{"compound": "zinc-blende GaAs", "space_group": "F-43m", "system": "C on As's site next to Cu on Ga's site", "method": "r2SCAN", "lowest energy found relative to the nearest pair (charge -3, 4.7 Å apart) [eV]": -0.33}
{"compound": "rutile tin dioxide", "system": "nearest-neighbor In_Sn–Sb_Sn pair", "method": "r2SCAN", "lowest energy found relative to the nearest pair (charge 0, 4.76 Å apart) [eV]": 0.24}
{"compound": "rutile germanium dioxide", "system": "nearest-neighbor Ga_Ge–Sb_Ge pair", "method": "r2SCAN", "lowest energy found relative to the nearest pair (charge 0, 4.41 Å apart) [eV]": 0.18}
{"compound": "2H-tungsten disulfide", "space_group": "P63/mmc", "system": "nearest-neighbor C_S–Mo_W pair", "method": "r2SCAN", "lowest energy found relative to the nearest pair (charge -2, 3.96 Å apart) [eV]": -0.08, "lowest energy found relative to the nearest pair (charge -2, 4.6 Å apart) [eV]": -0.05, "lowest energy found relative to the nearest pair (charge -2, 5.06 Å apart) [eV]": -0.08}
{"compound": "cubic diamond (carbon)", "system": "nearest-neighbor As_C–Si_C pair", "method": "r2SCAN", "lowest energy found relative to the nearest pair (charge +1, 2.52 Å apart) [eV]": -2.02, "lowest energy found relative to the nearest pair (charge +1, 2.95 Å apart) [eV]": -2.13, "lowest energy found relative to the nearest pair (charge +1, 3.56 Å apart) [eV]": -1.96}
{"compound": "c-boron nitride", "system": "nearest-neighbor Be_B–V_N pair", "method": "r2SCAN", "lowest energy found relative to the nearest pair (charge +2, 2.99 Å apart) [eV]": 0.56}
{"compound": "β-Si3N4", "space_group": "P63/m", "system": "B on Si's site next to Ge on Si's site", "method": "r2SCAN", "lowest energy found relative to the nearest pair (charge -1, 3.89 Å apart) [eV]": 0.11}
{"compound": "4H-SiC", "space_group": "P63mc", "system": "S on C's site next to Ti on Si's site", "method": "r2SCAN", "lowest energy found relative to the nearest pair (charge +2, 3.15 Å apart) [eV]": 0.66, "lowest energy found relative to the nearest pair (charge +2, 3.61 Å apart) [eV]": 0.79, "lowest energy found relative to the nearest pair (charge +2, 4.4 Å apart) [eV]": 0.83}
{"compound": "c-indium oxide", "system": "nearest-neighbor F_O–Zn_In pair", "method": "r2SCAN", "lowest energy found relative to the nearest pair (charge 0, 4.78 Å apart) [eV]": 0.41, "lowest energy found relative to the nearest pair (charge 0, 4.98 Å apart) [eV]": 0.40}
{"compound": "monoclinic zirconia", "system": "nearest-neighbor Ta_Zr–V_O pair", "method": "r2SCAN", "lowest energy found relative to the nearest pair (charge +3, 4.91 Å apart) [eV]": -0.09, "lowest energy found relative to the nearest pair (charge +3, 5.02 Å apart) [eV]": -0.07}
{"compound": "alpha-alumina", "space_group": "R-3c", "system": "nearest-neighbor Hf_Al–La_Al pair", "method": "r2SCAN", "lowest energy found relative to the nearest pair (charge +1, 3.85 Å apart) [eV]": 0.73}
{"compound": "cubic gallium antimonide", "system": "nearest-neighbor Si_Sb–Si_Sb pair", "method": "r2SCAN", "lowest energy found relative to the nearest pair (charge -2, 6.13 Å apart) [eV]": -0.08}